Calculated properties

We ran r2SCAN with spin–orbit coupling on hole transport in PtSnSe4 (C2/m, #12) (remark: The undoped crystal's own electrons and holes change the coefficient by 10 μV/K or more up to 10¹⁹ per cm³ at 900 K, and the second set's often at heavier doping and lower temperature too. Those values hang on the gap, and on giving electrons and holes the same relaxation time. r2SCAN usually makes a gap too narrow. HSE06 gives these bands a gap of 0.99 eV) and found that its absolute Seebeck coefficient S(T = 300 K) at doping level N = 1e+18 cm⁻³ is 413 μV/K, its absolute Seebeck coefficient S(T = 300 K) at doping level N = 1e+19 cm⁻³ is 222 μV/K, its absolute Seebeck coefficient S(T = 300 K) at doping level N = 1e+20 cm⁻³ is 75 μV/K and its absolute Seebeck coefficient S(T = 300 K) at doping level N = 1e+21 cm⁻³ is 30 μV/K.

We ran r2SCAN with spin–orbit coupling on n-type conduction in TiGeO4 (Cmmm, #65) and found that its absolute Seebeck coefficient S(T = 300 K) at doping level N = 1e+18 cm⁻³ is -446 μV/K, its absolute Seebeck coefficient S(T = 300 K) at doping level N = 1e+19 cm⁻³ is -252 μV/K, its absolute Seebeck coefficient S(T = 300 K) at doping level N = 1e+20 cm⁻³ is -95 μV/K and its absolute Seebeck coefficient S(T = 300 K) at doping level N = 1e+21 cm⁻³ is -34 μV/K.

When electrons in La3Si3Cl2 (C2/m) is calculated with r2SCAN with spin–orbit coupling (remark: The undoped crystal's own electrons and holes change the coefficient by 10 μV/K or more up to 10²¹ per cm³ at 300 K, up to 10²¹ at 600 K and up to 10²¹ at 900 K, and the second set's often at heavier doping and lower temperature too. Those values hang on the overlap, and on giving electrons and holes the same relaxation time. r2SCAN can close a real gap. HSE06 gives these bands no gap), the absolute Seebeck coefficient S(T = 300 K) at doping level N = 1e+18 cm⁻³ is -6 μV/K, the absolute Seebeck coefficient S(T = 300 K) at doping level N = 1e+19 cm⁻³ is -6 μV/K, the absolute Seebeck coefficient S(T = 300 K) at doping level N = 1e+20 cm⁻³ is -6 μV/K and the absolute Seebeck coefficient S(T = 300 K) at doping level N = 1e+21 cm⁻³ is -5 μV/K.

We ran r2SCAN with spin–orbit coupling on n-type conduction in SrAgSeF (P4/nmm, #129) and found that its absolute Seebeck coefficient S(T = 300 K) at doping level N = 1e+18 cm⁻³ is -342 μV/K, its absolute Seebeck coefficient S(T = 300 K) at doping level N = 1e+19 cm⁻³ is -160 μV/K and its absolute Seebeck coefficient S(T = 300 K) at doping level N = 1e+20 cm⁻³ is -46 μV/K.

When holes in Rb3Au3Sb2 (R-3m) is calculated with r2SCAN with spin–orbit coupling (remark: The undoped crystal's own electrons and holes change the coefficient by 10 μV/K or more up to 10¹⁸ per cm³ at 900 K, and the second set's often at heavier doping and lower temperature too. Those values hang on the gap, and on giving electrons and holes the same relaxation time. r2SCAN usually makes a gap too narrow. HSE06 gives these bands a gap of 1.46 eV), the absolute Seebeck coefficient S(T = 300 K) at doping level N = 1e+18 cm⁻³ is 613 μV/K, the absolute Seebeck coefficient S(T = 300 K) at doping level N = 1e+19 cm⁻³ is 415 μV/K, the absolute Seebeck coefficient S(T = 300 K) at doping level N = 1e+20 cm⁻³ is 221 μV/K and the absolute Seebeck coefficient S(T = 300 K) at doping level N = 1e+21 cm⁻³ is 54 μV/K.

We ran HSE06 with spin–orbit coupling on hole transport in ZnAlAsS (R3m, #160) and found that its absolute Seebeck coefficient S(T = 300 K) at doping level N = 1e+18 cm⁻³ is 413 μV/K, its absolute Seebeck coefficient S(T = 300 K) at doping level N = 1e+19 cm⁻³ is 226 μV/K, its absolute Seebeck coefficient S(T = 300 K) at doping level N = 1e+20 cm⁻³ is 100 μV/K and its absolute Seebeck coefficient S(T = 300 K) at doping level N = 1e+21 cm⁻³ is 42 μV/K.

We ran r2SCAN with spin–orbit coupling on electrons in K2SrCdSb2 (Pmc21) (remark: The undoped crystal's own electrons and holes change the coefficient by 10 μV/K or more up to 10¹⁸ per cm³ at 900 K, and the second set's often at heavier doping and lower temperature too. Those values hang on the gap, and on giving electrons and holes the same relaxation time. r2SCAN usually makes a gap too narrow. HSE06 gives these bands a gap of 0.73 eV) and found that its absolute Seebeck coefficient S(T = 300 K) at doping level N = 1e+18 cm⁻³ is -252 μV/K, its absolute Seebeck coefficient S(T = 300 K) at doping level N = 1e+19 cm⁻³ is -98 μV/K and its absolute Seebeck coefficient S(T = 300 K) at doping level N = 1e+20 cm⁻³ is -35 μV/K.

When hole transport in cubic Sr2ZnMoO6 is calculated with HSE06 with spin–orbit coupling, the absolute Seebeck coefficient S(T = 300 K) at doping level N = 1e+18 cm⁻³ is 734 μV/K, the absolute Seebeck coefficient S(T = 300 K) at doping level N = 1e+19 cm⁻³ is 536 μV/K, the absolute Seebeck coefficient S(T = 300 K) at doping level N = 1e+20 cm⁻³ is 339 μV/K and the absolute Seebeck coefficient S(T = 300 K) at doping level N = 1e+21 cm⁻³ is 151 μV/K.